Simulation summary

formula & symmetry & system & method & result \\
\hline
Cu2CdSi0.125Ge0.875S4 & Pmn21 & disordered solid solution & r2SCAN meta-GGA & mixing energy 0.4 meV/atom; interaction parameter 0.026 eV per shared site; density 4.58 g/cm³; volume above Vegard's law 0.0 % \\
ZnGe0.5Si0.5As2 & I-42d & random alloy & r2SCAN meta-GGA & mixing energy 1.0 meV/atom; interaction parameter 0.015 eV per shared site; density 5.01 g/cm³; volume above Vegard's law 0.0 % \\
Y0.5La0.5CoO3 & Pnma & disordered solid solution & r2SCAN+U & mixing energy 28.3 meV/atom; interaction parameter 0.566 eV per shared site; net spin moment 0.00 μB/atom; density 6.35 g/cm³; volume above Vegard's law 4.3 % \\
Sc0.25Y0.75AlO3 & Pnma & disordered solid solution & r2SCAN meta-GGA & mixing energy 13.2 meV/atom; interaction parameter 0.351 eV per shared site; density 5.09 g/cm³; volume above Vegard's law 0.3 % \\
Ni0.083Cu0.917Nb2O6 & Pbcn & disordered solid solution & r2SCAN+U & mixing energy -2.3 meV/atom; interaction parameter -0.265 eV per shared site; net spin moment 0.12 μB/atom; density 5.59 g/cm³; volume above Vegard's law 0.6 % \\
Fe0.75Pb0.25Pt3 & Pm-3m & disordered solid solution & r2SCAN meta-GGA & mixing energy 20.8 meV/atom; interaction parameter 0.443 eV per shared site; density 18.41 g/cm³; volume above Vegard's law 0.4 % \\
SrGa3AlO7 & C2/c & disordered solid solution & r2SCAN meta-GGA & mixing energy 2.0 meV/atom; interaction parameter 0.031 eV per shared site; density 4.33 g/cm³; volume above Vegard's law 0.0 % \\
HgSTe (Te content 88.1%) & P3221 & disordered solid solution & r2SCAN+rVV10 & mixing energy 10.8 meV/atom; interaction parameter 0.205 eV per shared site; density 8.73 g/cm³; volume above Vegard's law 0.7 % \\
Hg0.933Ti0.067Se & F-43m & disordered solid solution & r2SCAN+rVV10 & mixing energy -6.5 meV/atom; interaction parameter -0.207 eV per shared site; net spin moment 0.05 μB/atom; density 7.75 g/cm³; volume above Vegard's law 0.4 % \\
BaSrO (Ba content 10.8%) & Fm-3m & disordered solid solution & r2SCAN meta-GGA & mixing energy 11.4 meV/atom; interaction parameter 0.237 eV per shared site; density 5.14 g/cm³; volume above Vegard's law 0.1 % \\
Cu0.492Al0.508 & Fm-3m & random alloy & r2SCAN meta-GGA & mixing energy -104.4 meV/atom; interaction parameter -0.418 eV per shared site; density 5.61 g/cm³; volume above Vegard's law -2.0 % \\
Hf0.625Cr0.375O2 & P21/c & disordered solid solution & r2SCAN meta-GGA & mixing energy 64.5 meV/atom; interaction parameter 0.826 eV per shared site; density 8.52 g/cm³ \\
La0.75Y0.25ScO3 & Pnma & disordered solid solution & r2SCAN meta-GGA & mixing energy 8.6 meV/atom; interaction parameter 0.229 eV per shared site; density 5.57 g/cm³; volume above Vegard's law 0.2 % \\
Bi2S2.25Se0.75 & Pnma & disordered solid solution & r2SCAN+rVV10 & mixing energy 5.9 meV/atom; interaction parameter 0.053 eV per shared site; density 7.02 g/cm³; volume above Vegard's law 0.3 % \\
Cr0.75V2.25Ge & Pm-3n & disordered solid solution & r2SCAN meta-GGA & mixing energy -24.0 meV/atom; interaction parameter -0.170 eV per shared site; net spin moment 0.00 μB/atom; density 7.26 g/cm³; volume above Vegard's law -1.7 % \\
B0.933Ru0.067As & F-43m & disordered solid solution & r2SCAN meta-GGA & mixing energy 66.3 meV/atom; interaction parameter 2.130 eV per shared site; density 5.40 g/cm³; volume above Vegard's law 0.4 % \\